First-principles data

Compound & Space group & System & Method & Result \\
\hline
Na3MoO4Cl & P4/nmm & element: Na, temperature: 600, vacancies: 2 & PET-MAD, by classical dynamics & Na diffusion activation energy Ea (2% of Na sites vacant, MD with a universal MLIP) 0.49 eV \\
La3Cd2C & P4132 & - & DFT (r2SCAN) & V/N 26 Å³ per atom \\
Ta3SI7 & P63mc & - & r2SCAN+rVV10 & calculated density 7.24 g/cc; energy relative to competing phases -10 meV/atom; cohesive energy Ec 4.14 eV per atom \\
Y2CuGa3 & P3m1 & - & DFT (PBEsol) & room-temperature resistivity 30 uOhm cm \\
IrBS3 & C2/c & - & DFT (r2SCAN) & magnetization M 0.0 μB per atom \\
Hg2UO4 & P2/m & - & r2SCAN+rVV10 & compression modulus 45 GPa \\
CsAsS2 & R3m & - & hybrid DFT (HSE06) & computed bandgap 3.2 eV \\
InGaS2 & P-3m1 & nanosheet, 2 layers thick & MACE-MPA-0+D3(BJ) (machine-learned potential) & cleavage energy 0.3 J/m2 \\